{"formula": "C9H20Cl4N4O2Si", "sg": "#4", "xc": "r²SCAN+rVV10 shifted to the HSE06 gap", "direct absorption onset at α = 1 μm⁻¹ [eV]": 5.30, "computed blueshift of the absorption onset from the bandgap [eV]": 0.22, "direct absorption onset at α = 10 μm⁻¹ [eV]": 6.98, "direct contribution to the absorption coefficient at 589 nm [per μm]": 0.00, "maximum theoretical PV efficiency for a 0.5-micrometer-thick absorber (direct absorption only) [%]": 0.0}
{"formula": "RhGaAl", "sg": "I4mm", "xc": "DFT-r2SCAN", "Al 3p orbital occupancy per atom": 2.0, "DOS-weighted average of E − EF over occupied Al 3p states [eV]": -4.68}
{"formula": "Cs2PtNpO6", "sg": "#139", "xc": "DFT-r2SCAN", "mean Cs Bader volume [Å3]": 32.5, "mean Pt Bader volume [Å3]": 19.7, "mean Np Bader volume [Å3]": 14.4, "mean O Bader volume [Å3]": 14.8}
{"formula": "Ti3O", "sg": "#163", "xc": "DFT-r2SCAN", "Vzz(Ti) [×10²¹ V/m²]": 1.62, "ηQ(Ti)": 0.77, "magnitude of the Ti quadrupole coupling constant [MHz]": 9.70, "highest Ti NQR frequency [MHz]": 1.95}
{"formula": "BaAg2Te2", "sg": "#139", "xc": "DFT-HSE06", "computed VBM–CBM gap [eV]": 1.47}
{"formula": "DyCd3", "sg": "#63", "xc": "DFT-r2SCAN", "B0 [GPa]": 64}
{"formula": "LiTaTeO6", "sg": "#146", "xc": "DFT-r2SCAN", "mean Li Bader volume [Å3]": 3.0, "mean Ta Bader volume [Å3]": 9.0, "mean Te Bader volume [Å3]": 8.2, "mean O Bader volume [Å3]": 13.6}
{"formula": "VO(SeO4)", "sg": "C2/c", "xc": "DFT-r2SCAN", "Se–O nearest-neighbor distance [Å]": 1.64, "V–O nearest-neighbor distance [Å]": 1.80}